Pa2VS5 (No. 15); DFT-r2SCAN; modulus of rigidity 44.6 GPa; E 114 GPa
HfNbGaC (No. 166); DFT-r2SCAN; modulus of rigidity 84.1 GPa; E 216 GPa
MoCoB (No. 62); DFT-PBE; modulus of rigidity 180 GPa; E 452 GPa
Pt6BeHg2 (No. 164); DFT-r2SCAN; modulus of rigidity 24 GPa; E 70 GPa
β-brass (CuZn) (No. 221); DFT-r2SCAN; modulus of rigidity 40 GPa; E 110 GPa; vs measured: shear modulus 36.9 GPa (298 K, Hill average of single-crystal elastic constants, ultrasonic); CuZn (bcc): Young's modulus 98.067 GPa (polycrystal)
Ti5Mo5Ge2B4 (No. 8); DFT-r2SCAN; modulus of rigidity 152 GPa; E 369 GPa
Tl2Pb2Si2O7 (No. 164); r2SCAN+rVV10; modulus of rigidity 24 GPa; E 62 GPa
CsNaSe (No. 129); DFT-PBE; modulus of rigidity 9 GPa; E 23 GPa